DFT-r2SCAN predicts that CaLa2Rh4Sn3 (P-4m2) has a real part of the dielectric function at 633 nm of 6.7 and an imaginary permittivity ε″ at 633 nm of 19.

DFT-r2SCAN gives AuGa (Cmcm, no. 63) a real part of the dielectric function at 633 nm of -5.9 and an imaginary permittivity ε″ at 633 nm of 23.

DFT-r2SCAN predicts that Ru (R-3m, no. 166) has a real part of the dielectric function at 633 nm of -7.1 and an imaginary permittivity ε″ at 633 nm of 60.

DFT-r2SCAN predicts that Pd5AlSe (P4/mmm) has a real part of the dielectric function at 633 nm of -11 and an imaginary permittivity ε″ at 633 nm of 22.

DFT-r2SCAN predicts that Sr2Rh3PtGa4 (P-4m2, no. 115) has a real part of the dielectric function at 633 nm of -8.2 and an imaginary permittivity ε″ at 633 nm of 17.

DFT-r2SCAN gives CsCl-type LaTl a real part of the dielectric function at 633 nm of -8.2 and an imaginary permittivity ε″ at 633 nm of 22.

DFT-r2SCAN gives SrCaNi2 (Amm2) a real part of the dielectric function at 633 nm of -0.58 and an imaginary permittivity ε″ at 633 nm of 15.

DFT-r2SCAN predicts that Sc3Co2Ge3 (Cmcm, no. 63) has a real part of the dielectric function at 633 nm of 2.6 and an imaginary permittivity ε″ at 633 nm of 18.

DFT-r2SCAN gives V6PdGe (Pm-3) an imaginary permittivity ε″ at 633 nm of 32.

DFT-r2SCAN gives NiRuSi2 (P2_1, no. 4) a real part of the dielectric function at 633 nm of 18 and an imaginary permittivity ε″ at 633 nm of 14.

DFT-r2SCAN gives YSc5Mg6 (Immm, no. 71) a real part of the dielectric function at 633 nm of -4.2 and an imaginary permittivity ε″ at 633 nm of 17.

DFT-r2SCAN gives LaTa2N4 (Cmcm, no. 63) a real part of the dielectric function at 633 nm of 8.0 and an imaginary permittivity ε″ at 633 nm of 7.1.